DFT results

Calculations on SrTaCl₇ in P2₁/m with DFT-r2SCAN yield a cell volume of 458.4 Å³, a number of formula units Z of 2 and a volume per atom of 25.46 Å³.
With SevenNet-0 (machine-learned potential), we obtain for GaAlAsSb in R3m a conventional cell volume (hexagonal axes) of 323.9 Å³ and a number of formula units Z of 3.